Computed values

compound & space group & method & result \\
\hline
triclinic Cs$_{2}$Ru(NO)(C$_{2}$O$_{4}$)Cl$_{3}$ & P-1 & DFT-r2SCAN & elastic modulus c$_{11}$ 26.7 GPa; elastic modulus c$_{12}$ 10.6 GPa; elastic modulus c$_{13}$ 10.7 GPa; elastic modulus c$_{22}$ 18.9 GPa; elastic modulus c$_{23}$ 11.8 GPa; elastic modulus c$_{33}$ 21.0 GPa \\
hexagonal NaHg$_{2}$O$_{2}$I & P6$_{2}$22 & DFT-r2SCAN & elastic modulus c$_{11}$ 88.9 GPa; elastic modulus c$_{12}$ 49.4 GPa; elastic modulus c$_{13}$ 13.7 GPa; elastic modulus c$_{33}$ 46.6 GPa; elastic modulus c$_{44}$ 4.7 GPa \\
hexagonal Sc$_{2}$Mn$_{3}$Rh & P6$_{3}$/mmc & DFT-r2SCAN & elastic modulus c$_{11}$ 150 GPa; elastic modulus c$_{12}$ 53.7 GPa; elastic modulus c$_{13}$ 57.3 GPa; elastic modulus c$_{33}$ 202 GPa; elastic modulus c$_{44}$ 62.8 GPa \\
orthorhombic La$_{2}$Au$_{3}$Sb & Fmmm & DFT-r2SCAN & elastic modulus c$_{11}$ 92.8 GPa; elastic modulus c$_{12}$ 44.3 GPa; elastic modulus c$_{13}$ 49.7 GPa; elastic modulus c$_{22}$ 158 GPa; elastic modulus c$_{23}$ 88.7 GPa; elastic modulus c$_{33}$ 154 GPa \\
orthorhombic LaAu$_{3}$Zn$_{2}$ & Cmcm & DFT-r2SCAN & elastic modulus c$_{11}$ 103 GPa; elastic modulus c$_{12}$ 70.3 GPa; elastic modulus c$_{13}$ 72.9 GPa; elastic modulus c$_{22}$ 93.5 GPa; elastic modulus c$_{23}$ 79.3 GPa; elastic modulus c$_{33}$ 142 GPa \\
monoclinic BaS$_{2}$ & C2/c & r2SCAN+rVV10 & elastic modulus c$_{46}$ 3.8 GPa \\
orthorhombic Ba$_{2}$AlSbSe$_{5}$ & Cmc2$_{1}$ & r2SCAN+rVV10 & elastic modulus c$_{44}$ 16.6 GPa; elastic modulus c$_{55}$ 31.0 GPa; elastic modulus c$_{66}$ 23.0 GPa \\
monoclinic Y$_{8}$Cu$_{2}$S & C2/m & DFT-r2SCAN & elastic modulus c$_{11}$ 78.9 GPa; elastic modulus c$_{12}$ 28.4 GPa; elastic modulus c$_{13}$ 34.5 GPa; elastic modulus c$_{22}$ 89.8 GPa; elastic modulus c$_{23}$ 43.9 GPa; elastic modulus c$_{33}$ 78.3 GPa \\
monoclinic CrO(PO$_{4}$) & Cc & r2SCAN+U & elastic modulus c$_{11}$ 216 GPa; elastic modulus c$_{12}$ 61.0 GPa; elastic modulus c$_{13}$ 59.8 GPa; elastic modulus c$_{22}$ 99.3 GPa; elastic modulus c$_{23}$ 14.1 GPa; elastic modulus c$_{33}$ 86.4 GPa \\
BaCuIrO6 & C2 & DFT-r2SCAN & elastic modulus c$_{44}$ 21.3 GPa; elastic modulus c$_{55}$ 32.7 GPa; elastic modulus c$_{66}$ 30.7 GPa; elastic modulus c$_{15}$ 12.9 GPa; elastic modulus c$_{25}$ -17.8 GPa; elastic modulus c$_{35}$ 3.8 GPa \\
cubic YPd$_{6}$O$_{8}$ & Fm-3m & DFT-r2SCAN & elastic modulus c$_{11}$ 192 GPa; elastic modulus c$_{12}$ 139 GPa; elastic modulus c$_{44}$ 39.4 GPa \\
2H-CuScO2 & P63/mmc & DFT-r2SCAN & elastic modulus c$_{11}$ 224 GPa; elastic modulus c$_{12}$ 72.4 GPa; elastic modulus c$_{13}$ 106 GPa; elastic modulus c$_{33}$ 394 GPa; elastic modulus c$_{44}$ 20.8 GPa \\
PtSe & P42/m & DFT-r2SCAN & elastic modulus c$_{16}$ -16.6 GPa \\
CuP3O9 & Cc & r2SCAN and HSE06 & elastic modulus c$_{46}$ 3.8 GPa \\
orthorhombic SrPd$_{2}$Ga$_{5}$ & Immm & DFT-r2SCAN & elastic modulus c$_{44}$ 36.2 GPa; elastic modulus c$_{55}$ 32.6 GPa; elastic modulus c$_{66}$ 43.2 GPa \\
monoclinic Sc$_{3}$FeAg & P2$_{1}$/m & DFT-r2SCAN & elastic modulus c$_{11}$ 121 GPa; elastic modulus c$_{12}$ 51.7 GPa; elastic modulus c$_{13}$ 55.7 GPa; elastic modulus c$_{22}$ 97.0 GPa; elastic modulus c$_{23}$ 52.1 GPa; elastic modulus c$_{33}$ 116 GPa \\
monoclinic Ge$_{3}$As$_{2}$P & C2/m & r2SCAN+rVV10 & elastic modulus c$_{44}$ 25.3 GPa; elastic modulus c$_{55}$ 22.6 GPa; elastic modulus c$_{66}$ 36.2 GPa; elastic modulus c$_{15}$ 16.3 GPa; elastic modulus c$_{25}$ 8.9 GPa; elastic modulus c$_{35}$ 19.9 GPa \\
monoclinic C$_{14}$H$_{20}$FNOS & P2$_{1}$ & r2SCAN+rVV10 & elastic modulus c$_{44}$ 3.5 GPa; elastic modulus c$_{55}$ 4.2 GPa; elastic modulus c$_{66}$ 6.5 GPa; elastic modulus c$_{15}$ -0.2 GPa; elastic modulus c$_{25}$ 0.1 GPa; elastic modulus c$_{35}$ -0.4 GPa \\
triclinic SnP$_{15}$ & P-1 & r2SCAN+rVV10 & elastic modulus c$_{24}$ 4.1 GPa; elastic modulus c$_{25}$ -4.7 GPa; elastic modulus c$_{26}$ 33.7 GPa; elastic modulus c$_{34}$ -2.6 GPa; elastic modulus c$_{35}$ 5.0 GPa; elastic modulus c$_{36}$ 0.5 GPa \\
monoclinic BaBiGaO$_{4}$ & P2$_{1}$/m & DFT-r2SCAN & elastic modulus c$_{44}$ 12.8 GPa; elastic modulus c$_{55}$ 18.0 GPa; elastic modulus c$_{66}$ 20.5 GPa; elastic modulus c$_{15}$ -2.4 GPa; elastic modulus c$_{25}$ 1.3 GPa; elastic modulus c$_{35}$ 4.3 GPa \\
cubic MgCu$_{7}$ & Fm-3m & DFT-r2SCAN & elastic modulus c$_{11}$ 162 GPa; elastic modulus c$_{12}$ 121 GPa; elastic modulus c$_{44}$ 80.8 GPa \\
orthorhombic BaSrFe$_{4}$O$_{8}$ & Cmc2$_{1}$ & r2SCAN+U & elastic modulus c$_{11}$ 108 GPa; elastic modulus c$_{12}$ 46.4 GPa; elastic modulus c$_{13}$ 38.4 GPa; elastic modulus c$_{22}$ 136 GPa; elastic modulus c$_{23}$ 71.4 GPa; elastic modulus c$_{33}$ 135 GPa \\
monoclinic Au$_{7}$Sn & C2/m & DFT-r2SCAN & elastic modulus c$_{46}$ -0.4 GPa \\
hexagonal V$_{4}$C$_{2}$AsS & P-6m2 & DFT-r2SCAN & elastic modulus c$_{11}$ 353 GPa; elastic modulus c$_{12}$ 113 GPa; elastic modulus c$_{13}$ 159 GPa; elastic modulus c$_{33}$ 353 GPa; elastic modulus c$_{44}$ 159 GPa \\